DFT results

BeNa2B2O5 (space group C2/c), antisite Be on the B sublattice (Be_B), in the growth that favours it most; r²SCAN with HSE06 band edges (remark: further charges may be stable); formation energy E_f of the defect with charge 0 for a Fermi level at the top of the valence band 1.34 eV; formation energy E_f of the defect with charge -1 for a Fermi level at the top of the valence band 4.21 eV
Bi2TbO4Br (space group P4/mmm), Mg on the Tb site (Mg_Tb), in the growth that favours it most; r²SCAN with HSE06 band edges (remark: further charges may be stable); formation energy E_f of the defect with charge +1 for a Fermi level at the top of the valence band 1.59 eV; formation energy E_f of the defect with charge -1 for a Fermi level at the top of the valence band 2.46 eV
Mg5SeS4 (space group I4/mmm), Fe on the Mg site (Fe_Mg), site 2a at 0 0 0, in the growth that favours it most; r²SCAN with HSE06 band edges; formation energy E_f of the defect with charge +3 for a Fermi level at the top of the valence band -0.76 eV; formation energy E_f of the defect with charge +2 for a Fermi level at the top of the valence band -0.88 eV; formation energy E_f of the defect with charge +1 for a Fermi level at the top of the valence band -0.69 eV; formation energy E_f of the defect with charge 0 for a Fermi level at the top of the valence band 0.54 eV; formation energy E_f of the defect with charge -1 for a Fermi level at the top of the valence band 3.58 eV
tricalcium aluminate (Ca3Al2O6) (space group I4/mmm), H interstitial (H_i), in the growth that favours it most; r²SCAN with HSE06 band edges; formation energy E_f of the defect with charge +1 for a Fermi level at the top of the valence band -0.29 eV; formation energy E_f of the defect with charge -1 for a Fermi level at the top of the valence band 3.00 eV
CuAu-type GaInAs2, As monovacancy (V_As), in the growth that favours it most; r²SCAN+rVV10 with HSE06 band edges; formation energy E_f of the defect with charge +3 for a Fermi level at the top of the valence band 2.17 eV; formation energy E_f of the defect with charge +2 for a Fermi level at the top of the valence band 1.99 eV; formation energy E_f of the defect with charge +1 for a Fermi level at the top of the valence band 1.38 eV; formation energy E_f of the defect with charge 0 for a Fermi level at the top of the valence band 2.08 eV; formation energy E_f of the defect with charge -1 for a Fermi level at the top of the valence band 2.89 eV
Zn2SeS (space group P3m1), Zn vacancy, site 1a at 0 0 0, in the growth that favours it most; r²SCAN with HSE06 band edges; formation energy E_f of the defect with charge +2 for a Fermi level at the top of the valence band 2.25 eV; formation energy E_f of the defect with charge -1 for a Fermi level at the top of the valence band 2.67 eV; formation energy E_f of the defect with charge -2 for a Fermi level at the top of the valence band 3.55 eV
sinoite (disilicon dinitride oxide), As on the N site (As_N), in the growth that favours it most; r²SCAN with HSE06 band edges (remark: further charges may be stable); formation energy E_f of the defect with charge +3 for a Fermi level at the top of the valence band 1.92 eV; formation energy E_f of the defect with charge +1 for a Fermi level at the top of the valence band 2.03 eV; formation energy E_f of the defect with charge 0 for a Fermi level at the top of the valence band 3.04 eV; formation energy E_f of the defect with charge -1 for a Fermi level at the top of the valence band 9.10 eV; formation energy E_f of the defect with charge -2 for a Fermi level at the top of the valence band 14.20 eV
CdIn2GeAs4 (space group I-42m), Li on Cd's site, in the growth that favours it most; r²SCAN+rVV10 with HSE06 band edges; formation energy E_f of the defect with charge 0 for a Fermi level at the top of the valence band 0.92 eV; formation energy E_f of the defect with charge -1 for a Fermi level at the top of the valence band 0.94 eV